compound	space group	functional	net magnetic moment per formula unit [μB]
orthorhombic TaCoPd	Cmcm	r²SCAN	0.00